Computed values

[r2SCAN+U+rVV10] RbNaCoBr4 in P21/m: density of states effective mass for electrons = 14 m_e, effective density of states for electrons at T = 300 K = 1.3e+21 cm⁻³, separation between the lowest conduction band and the next one of the same spin = 0.00 eV, hole eff. mass = 6.8 m_e, hole density-of-states effective mass = 8.8 m_e, valence-band effective DOS at 300 K = 6.6e+20 cm⁻³
[r2SCAN+U] CeMn3Cr4O12 in Im-3: density of states effective mass for electrons = 7.4 m_e, effective density of states for electrons at T = 300 K = 5e+20 cm⁻³, separation between the lowest conduction band and the next one of the same spin = 0.00 eV, absolute energy difference between the majority- and minority-spin conduction band edges = 0.94 eV, hole eff. mass = 20 m_e, hole density-of-states effective mass = 7.4 m_e
[r²SCAN] Ca4EuO(BO3)3 in Cm: density of states effective mass for electrons = 13 m_e, effective density of states for electrons at T = 300 K = 1.2e+21 cm⁻³, separation between the lowest conduction band and the next one of the same spin = 3.91 eV, absolute energy difference between the majority- and minority-spin conduction band edges = 3.70 eV, hole eff. mass = 4.4 m_e, hole density-of-states effective mass = 6.1 m_e
[r2SCAN+rVV10] Rb3CuS2 in R-3c: density of states effective mass for electrons = 0.44 m_e, effective density of states for electrons at T = 300 K = 7.3e+18 cm⁻³, splitting between the lowest and second-lowest conduction bands = 1.06 eV, hole eff. mass = 14 m_e, hole density-of-states effective mass = 14 m_e, valence-band effective DOS at 300 K = 1.4e+21 cm⁻³
[r2SCAN+rVV10] C7H7ClO4 in P-1: density of states effective mass for electrons = 7.5 m_e, effective density of states for electrons at T = 300 K = 5.2e+20 cm⁻³, splitting between the lowest and second-lowest conduction bands = 0.14 eV, hole eff. mass = 5.2 m_e, hole density-of-states effective mass = 6.2 m_e, valence-band effective DOS at 300 K = 3.9e+20 cm⁻³
[r²SCAN] BiCuOS in C2221: density of states effective mass for electrons = 0.66 m_e, effective density of states for electrons at T = 300 K = 1.3e+19 cm⁻³, splitting between the lowest and second-lowest conduction bands = 0.21 eV, hole eff. mass = 1.7 m_e, hole density-of-states effective mass = 4.8 m_e, valence-band effective DOS at 300 K = 2.7e+20 cm⁻³
[r2SCAN+rVV10] CuPd2F6 in C2/c: density of states effective mass for electrons = 14 m_e, effective density of states for electrons at T = 300 K = 1.4e+21 cm⁻³, separation between the lowest conduction band and the next one of the same spin = 0.46 eV, hole eff. mass = 5.1 m_e, hole density-of-states effective mass = 5.4 m_e, valence-band effective DOS at 300 K = 3.1e+20 cm⁻³
[r²SCAN] K4Zn3SnF12 in Im-3m: density of states effective mass for electrons = 3.7 m_e, effective density of states for electrons at T = 300 K = 1.8e+20 cm⁻³, splitting between the lowest and second-lowest conduction bands = 0.71 eV, hole eff. mass = 1.1 m_e, hole density-of-states effective mass = 1.1 m_e, valence-band effective DOS at 300 K = 2.9e+19 cm⁻³
[r2SCAN+rVV10] HgGa2Cl8 in C2/m: density of states effective mass for electrons = 0.93 m_e, effective density of states for electrons at T = 300 K = 2.2e+19 cm⁻³, splitting between the lowest and second-lowest conduction bands = 1.67 eV, hole eff. mass = 9.4 m_e, hole density-of-states effective mass = 12 m_e, valence-band effective DOS at 300 K = 1e+21 cm⁻³
[r2SCAN+rVV10] Tl2CeCl6 in P21/c: density of states effective mass for electrons = 39 m_e, effective density of states for electrons at T = 300 K = 6.1e+21 cm⁻³, splitting between the lowest and second-lowest conduction bands = 0.00 eV, hole eff. mass = 1.7 m_e, hole density-of-states effective mass = 2.9 m_e, valence-band effective DOS at 300 K = 1.2e+20 cm⁻³
[r²SCAN] K3BiO4 in P-1: density of states effective mass for electrons = 0.66 m_e, effective density of states for electrons at T = 300 K = 1.4e+19 cm⁻³, splitting between the lowest and second-lowest conduction bands = 1.13 eV, hole eff. mass = 6.1 m_e, hole density-of-states effective mass = 9.5 m_e, valence-band effective DOS at 300 K = 7.3e+20 cm⁻³
[r2SCAN+U] Ca4Ti4O11 in Pm: density of states effective mass for electrons = 1.6 m_e, effective density of states for electrons at T = 300 K = 4.9e+19 cm⁻³, separation between the lowest conduction band and the next one of the same spin = 0.01 eV, hole eff. mass = 6.3 m_e, hole density-of-states effective mass = 8.8 m_e, valence-band effective DOS at 300 K = 6.5e+20 cm⁻³
[r2SCAN+U] MgNiNpO6 in C2/c: density of states effective mass for electrons = 17 m_e, effective density of states for electrons at T = 300 K = 1.8e+21 cm⁻³, separation between the lowest conduction band and the next one of the same spin = 0.00 eV, hole eff. mass = 8.1 m_e, hole density-of-states effective mass = 11 m_e, valence-band effective DOS at 300 K = 9.2e+20 cm⁻³
[r²SCAN] Rb3(O2)F5 in Cc: density of states effective mass for electrons = 23 m_e, effective density of states for electrons at T = 300 K = 2.7e+21 cm⁻³, separation between the lowest conduction band and the next one of the same spin = 0.02 eV, hole density-of-states effective mass = 40 m_e, valence-band effective DOS at 300 K = 6.5e+21 cm⁻³, separation of the two highest valence bands in the VBM spin channel = 0.01 eV
[r2SCAN+U] Co7(TeO3)4Br6 in C2/c: density of states effective mass for electrons = 12 m_e, effective density of states for electrons at T = 300 K = 1e+21 cm⁻³, separation between the lowest conduction band and the next one of the same spin = 0.00 eV, absolute energy difference between the majority- and minority-spin conduction band edges = 0.31 eV, hole eff. mass = 6.0 m_e, hole density-of-states effective mass = 6.6 m_e
[r2SCAN+rVV10] BaMgS2 in Cmcm: density of states effective mass for electrons = 0.51 m_e, effective density of states for electrons at T = 300 K = 9.2e+18 cm⁻³, splitting between the lowest and second-lowest conduction bands = 1.11 eV, hole eff. mass = 0.94 m_e, hole density-of-states effective mass = 1.8 m_e, valence-band effective DOS at 300 K = 5.8e+19 cm⁻³
[r²SCAN] Na2RuTeO6 in R3: density of states effective mass for electrons = 9.2 m_e, effective density of states for electrons at T = 300 K = 7.1e+20 cm⁻³, separation between the lowest conduction band and the next one of the same spin = 0.09 eV, absolute energy difference between the majority- and minority-spin conduction band edges = 1.43 eV, hole eff. mass = 2.7 m_e, hole density-of-states effective mass = 5.7 m_e
[r²SCAN] CuZn3InS5 in P1: density of states effective mass for electrons = 0.19 m_e, effective density of states for electrons at T = 300 K = 2.1e+18 cm⁻³, splitting between the lowest and second-lowest conduction bands = 0.75 eV, hole eff. mass = 1.7 m_e, hole density-of-states effective mass = 2.0 m_e, valence-band effective DOS at 300 K = 7.1e+19 cm⁻³
[r²SCAN] CaPaAsO2 in I4mm: density of states effective mass for electrons = 0.81 m_e, effective density of states for electrons at T = 300 K = 1.8e+19 cm⁻³, splitting between the lowest and second-lowest conduction bands = 0.42 eV, hole eff. mass = 0.47 m_e, hole density-of-states effective mass = 1.7 m_e, valence-band effective DOS at 300 K = 5.7e+19 cm⁻³
[r2SCAN+rVV10] MgBi in P212121: density of states effective mass for electrons = 0.13 m_e, effective density of states for electrons at T = 300 K = 1.2e+18 cm⁻³, splitting between the lowest and second-lowest conduction bands = 0.21 eV, hole eff. mass = 0.41 m_e, hole density-of-states effective mass = 1.5 m_e, valence-band effective DOS at 300 K = 4.6e+19 cm⁻³
[r2SCAN+rVV10] Ba2NpS6 in P42/nmc: density of states effective mass for electrons = 3.6 m_e, effective density of states for electrons at T = 300 K = 1.7e+20 cm⁻³, separation between the lowest conduction band and the next one of the same spin = 0.00 eV, absolute energy difference between the majority- and minority-spin conduction band edges = 0.57 eV, hole eff. mass = 1.8 m_e, hole density-of-states effective mass = 1.4 m_e
[r²SCAN] NaSr4B3N6 in Im-3m: density of states effective mass for electrons = 0.39 m_e, effective density of states for electrons at T = 300 K = 6.1e+18 cm⁻³, splitting between the lowest and second-lowest conduction bands = 0.93 eV, hole eff. mass = 0.93 m_e, hole density-of-states effective mass = 1.8 m_e, valence-band effective DOS at 300 K = 6.2e+19 cm⁻³
[r2SCAN+rVV10] CsEuSiS4 in P212121: density of states effective mass for electrons = 8.9 m_e, effective density of states for electrons at T = 300 K = 6.6e+20 cm⁻³, separation between the lowest conduction band and the next one of the same spin = 0.00 eV, absolute energy difference between the majority- and minority-spin conduction band edges = 3.66 eV, hole eff. mass = 1.6 m_e, hole density-of-states effective mass = 2.9 m_e
[r²SCAN] KCoTiSe3 in P21/m: density of states effective mass for electrons = 1.8 m_e, effective density of states for electrons at T = 300 K = 6.1e+19 cm⁻³, separation between the lowest conduction band and the next one of the same spin = 0.06 eV, hole eff. mass = 2.2 m_e, hole density-of-states effective mass = 4.9 m_e, valence-band effective DOS at 300 K = 2.7e+20 cm⁻³
[r²SCAN] Zn4AsNI2 in I-4: density of states effective mass for electrons = 0.16 m_e, effective density of states for electrons at T = 300 K = 1.7e+18 cm⁻³, splitting between the lowest and second-lowest conduction bands = 1.00 eV, hole eff. mass = 0.76 m_e, hole density-of-states effective mass = 1.5 m_e, valence-band effective DOS at 300 K = 4.8e+19 cm⁻³
[r2SCAN+rVV10] Cs2KAlP2 in Ibam: density of states effective mass for electrons = 0.40 m_e, effective density of states for electrons at T = 300 K = 6.4e+18 cm⁻³, splitting between the lowest and second-lowest conduction bands = 0.00 eV, hole eff. mass = 1.1 m_e, hole density-of-states effective mass = 1.8 m_e, valence-band effective DOS at 300 K = 6e+19 cm⁻³
[r2SCAN+U] NaCeMgBr6 in P-31c: density of states effective mass for electrons = 37 m_e, effective density of states for electrons at T = 300 K = 5.7e+21 cm⁻³, separation between the lowest conduction band and the next one of the same spin = 0.00 eV, absolute energy difference between the majority- and minority-spin conduction band edges = 0.83 eV, hole density-of-states effective mass = 25 m_e, valence-band effective DOS at 300 K = 3.2e+21 cm⁻³
[r2SCAN+rVV10] TiGeTe6 in C2/m: density of states effective mass for electrons = 0.59 m_e, effective density of states for electrons at T = 300 K = 1.1e+19 cm⁻³, splitting between the lowest and second-lowest conduction bands = 0.27 eV, hole eff. mass = 0.32 m_e, hole density-of-states effective mass = 1.5 m_e, valence-band effective DOS at 300 K = 4.8e+19 cm⁻³
[r²SCAN] In2S3 in C2/m: density of states effective mass for electrons = 0.14 m_e, effective density of states for electrons at T = 300 K = 1.3e+18 cm⁻³, splitting between the lowest and second-lowest conduction bands = 1.46 eV, hole eff. mass = 1.2 m_e, hole density-of-states effective mass = 4.9 m_e, valence-band effective DOS at 300 K = 2.7e+20 cm⁻³
[r²SCAN] Ba2BiGa11O20 in Cm: density of states effective mass for electrons = 0.77 m_e, effective density of states for electrons at T = 300 K = 1.7e+19 cm⁻³, splitting between the lowest and second-lowest conduction bands = 0.42 eV, hole eff. mass = 13 m_e, hole density-of-states effective mass = 14 m_e, valence-band effective DOS at 300 K = 1.2e+21 cm⁻³
[r²SCAN] ZrTiPt2Sn2 in Pm: density of states effective mass for electrons = 2.4 m_e, effective density of states for electrons at T = 300 K = 9.4e+19 cm⁻³, splitting between the lowest and second-lowest conduction bands = 0.00 eV, hole eff. mass = 1.0 m_e, hole density-of-states effective mass = 3.3 m_e, valence-band effective DOS at 300 K = 1.5e+20 cm⁻³
[r²SCAN] LaCeBeN3 in P21/m: density of states effective mass for electrons = 1.1 m_e, effective density of states for electrons at T = 300 K = 3.1e+19 cm⁻³, splitting between the lowest and second-lowest conduction bands = 0.33 eV, hole eff. mass = 1.3 m_e, hole density-of-states effective mass = 3.1 m_e, valence-band effective DOS at 300 K = 1.4e+20 cm⁻³